sylvanite (AgAuTe4) | B3LYP | unit cell volume (12 atoms): 399.8 Å³
Hf3TiNb2CoSb2 in Amm2 | r²SCAN | volume of the conventional unit cell: 343.7 Å³ | number of formula units Z: 2
Mo3PtSe4Te4 in R3m | r²SCAN | conventional cell volume (hexagonal axes, Z = 3): 861.3 Å³
Zn2As2O7 in C2/m | LDA | conventional cell volume (22 atoms): 252.2 Å³
orthorhombic BaVS3 | r²SCAN (remark: doubtful: this method may have relaxed the cell to another structure than the given one) | volume of the conventional unit cell: 466.8 Å³ | number of atoms in the cell: 20 | volume per atom: 23.34 Å³
YIrC2 in Amm2 | PET-OMat-S (machine-learned potential) | unit cell volume (8 atoms): 108.9 Å³ | volume per atom: 13.61 Å³
NaLiCeS3 in P21/m | r²SCAN | volume of the conventional unit cell (Z = 2): 264.1 Å³ | volume per atom: 22.01 Å³
Ti2Mo3 in C2/m | r²SCAN | volume of the conventional unit cell: 158.6 Å³ | number of formula units Z: 2